Formula	Space group	Theory	Remark	Result
sodium bismuth copper chloride Na2BiCuCl6	No. 146	r²SCAN	-	cell volume (hexagonal axes) 778.2 Å³; number of atoms in the cell 30
SrCaAsI	R3m	r²SCAN	-	volume of the unit cell (hexagonal axes, Z = 3) 403.7 Å³
Nb2AlC MAX phase	-	optB88-vdW	-	conventional cell volume 117.4 Å³; number of formula units Z 2; volume per atom 14.68 Å³
pentatitanium trisilicide (Ti5Si3)	No. 140	r²SCAN	-	unit-cell volume 491.5 Å³; number of atoms in the cell 32
C1 Ge3 Sn1 Ta3	No. 8	r²SCAN	-	volume of the conventional unit cell 258.5 Å³; number of formula units Z 2
C1 O6 Sr2 W1	No. 2	GGA-PBEsol	-	volume of the unit cell (10 atoms) 118.9 Å³
Ir-Ag-Cu-Al compound IrAg2CuAl4	No. 156	r²SCAN	-	unit-cell volume (Z = 1) 125.6 Å³; volume per atom 15.70 Å³
nickel aluminum silicide NiAl4Si	No. 123	LAK	-	unit cell volume (Z = 1) 98.19 Å³; volume per atom 16.37 Å³
Ge1 Na1 S4 Sc1	No. 62	r2SCAN+rVV10	-	conventional cell volume (28 atoms) 640.4 Å³
tungsten ruthenium nitride WRuN2	No. 156	GGA-PBE	-	unit-cell volume (Z = 4) 163.7 Å³
calcium tin sulfide CaSn2S3	No. 164	r2SCAN+SOC	-	unit cell volume 146.6 Å³; number of formula units Z 1
ZrRe2	P63/mmc	r²SCAN	-	unit cell volume (12 atoms) 208.1 Å³; volume per atom 17.34 Å³
Hf3Au	Pm-3n	HSE	-	unit cell volume (8 atoms) 163.2 Å³
Rb2HgAuI6	C2/m	r2SCAN+rVV10	-	cell volume (20 atoms) 821.4 Å³
sodium cadmium carbide NaCdC12	No. 191	GGA-PBE	doubtful: it relaxed to a cell whose proportions differ from the given one's by over 8%	unit-cell volume (14 atoms) 200.5 Å³
cesium chromium molybdenum fluoride CsCrMoF6	No. 15	r2SCAN+U	-	cell volume V (Z = 4) 712.4 Å³
Pb3O2(OH)2	C2/c	r2SCAN+rVV10	-	volume of the conventional unit cell 549.0 Å³; number of formula units Z 4; volume per atom 15.25 Å³
cadmium aluminum bismuth sulfide CdAlBiS	No. 160	LDA	-	unit cell volume (hexagonal axes) 325.8 Å³; number of formula units Z 3
K3Am(PO4)2	P21/m	r²SCAN	-	unit cell volume 399.8 Å³; number of atoms in the cell 28; volume per atom 14.28 Å³
zirconium tungsten nitride ZrW2N3	No. 8	r²SCAN	-	conventional cell volume 129.5 Å³; number of atoms in the cell 12
La1 P1 Se3 Th1	No. 7	r2SCAN+rVV10	-	cell volume 298.0 Å³; number of formula units Z 2; volume per atom 24.83 Å³
Cu3In2Sn	Amm2	PET-OMAD-S (machine-learned potential)	-	unit cell volume 213.2 Å³; number of formula units Z 2
NiAs-type VP	P63/mmc	PET-OMAD-S (machine-learned potential)	-	unit cell volume 51.46 Å³; number of atoms in the cell 4
Sr2ZrPbO6	Amm2	GGA-PBEsol	-	unit cell volume 294.4 Å³; number of formula units Z 2; volume per atom 14.72 Å³